First-principles data

## Cs3SrCr2Cl9 (C2)
r2SCAN+U+rVV10 shifted to the HSE06 gap results
theoretical blueshift of the absorption onset from the bandgap: 0.02 eV
direct-transition absorption onset at α = 10 × 10⁴ cm⁻¹: 3.06 eV
α_dir(589 nm): 0.00 per μm
ideal solar cell efficiency η (thickness L = 0.5 μm, direct absorption): 12.5 %

## CsTl2InF6 (R-3m)
r2SCAN shifted to the HSE06 gap results
RI (long-wavelength limit): 1.61
high-frequency dielectric constant: 2.59
refractive index n (λ = 589 nm): 1.63
Δn(λ → ∞): 0.016
589 nm birefringence: 0.018
Abbe coefficient: 35

## Hf2Al3 (0 1 0) surface (Fdd2), outermost layer Hf, subsurface Al
DFT-r2SCAN results
WF: 3.3 eV

## InGaZnO4 (P2/m), (Hf_In + W_In) complex, alloy in an ordered configuration
DFT-HSE06 results
binding energy of the complex for EF at the CBM (> 0 is attractive): -0.15 eV
binding energy of the complex for neutral pair from neutral constituents (> 0 is attractive): -0.15 eV

## C21H15FO (C2)
r2SCAN+rVV10 results
electron effective mass m*: 2.40 m_0

## AlB2-type HfB2, at 300 kelvin
DFT-r2SCAN results
50% quantile of the κL-weighted phonon frequency distribution: 118 cm⁻¹
90% quantile of the κL-weighted phonon frequency distribution: 183 cm⁻¹

## KAgSe (0 0 1) surface (P4/nmm), outermost layer K, subsurface Se, from the bulk band edges
DFT-HSE06 results
E_vac − E_VBM: 2.7 eV

## AgBS2O8 (P4/ncc)
DFT-HSE06 results
high-frequency dielectric constant: 2.69
RI: 1.64
birefringence magnitude: 0.001
below-bandgap Fresnel reflectance: 0.059
αe: 11.8 Å³ per formula unit

## K2Ca3Si3O10 (P-1)
DFT-r2SCAN results
electron effective mass mn* (density of states): 0.52 m_0
effective DOS Nc (T = 300 K): 9.4e+18 per cm³
gap to the next-higher conduction band: 1.08 eV
effective mass of holes: 5.6 m_0
hole density-of-states effective mass: 5.4 m_0
effective density of states at the valence band edge at 300 K: 3.1e+20 per cm³

## In3AlSb4 (I-42m), at 300 kelvin
r2SCAN+rVV10 results
50% quantile of the κL-weighted phonon frequency distribution: 28 cm⁻¹
90% quantile of the κL-weighted phonon frequency distribution: 63 cm⁻¹

## C13H15N3O2S (P-1)
r2SCAN+rVV10 results
Vzz(S): 4.00 ×10²¹ V/m²
asymmetry parameter of the electric field gradient at S: 0.15
magnitude of the S quadrupole coupling constant: 6.71 MHz
S NQR frequency ν_NQR (highest line): 3.37 MHz

## langasite-type Ba3Ga2Ge4O14, valence-band holes
r2SCAN + spin-orbit coupling results
remark: The holes are so heavy that they may hop rather than move in bands, which the calculation assumes
900 K Seebeck coefficient when doped to 1e+18 carriers per cubic centimeter: 832 μV/K
900 K Seebeck coefficient when doped to 1e+19 carriers per cubic centimeter: 633 μV/K
900 K Seebeck coefficient when doped to 1e+20 carriers per cubic centimeter: 435 μV/K
900 K Seebeck coefficient when doped to 1e+21 carriers per cubic centimeter: 234 μV/K